Calculated properties

Electrons in NbSeBr3 [P2/c] was studied in r2SCAN+SOC (remark: The undoped crystal's own electrons and holes change the coefficient by 10 μV/K or more up to 10¹⁹ per cm³ at 900 K, and the second set's often at heavier doping and lower temperature too. Those values hang on the gap, and on giving electrons and holes the same relaxation time. r2SCAN usually makes a gap too narrow. HSE06 gives these bands a gap of 1.68 eV), where its Seebeck coefficient (1e+18 cm⁻³ doping, 900 K) equals -327 μV/K, its Seebeck coefficient (1e+19 cm⁻³ doping, 900 K) equals -513 μV/K, its Seebeck coefficient (1e+20 cm⁻³ doping, 900 K) equals -334 μV/K and its Seebeck coefficient (1e+21 cm⁻³ doping, 900 K) equals -140 μV/K.
Within r2SCAN+SOC, electron carriers in rhombohedral Cs<sub>2</sub>NaGaF<sub>6</sub> [R-3m] is found to have a Seebeck coefficient (1e+18 cm⁻³ doping, 900 K) of -546 μV/K, a Seebeck coefficient (1e+19 cm⁻³ doping, 900 K) of -350 μV/K and a Seebeck coefficient (1e+20 cm⁻³ doping, 900 K) of -165 μV/K.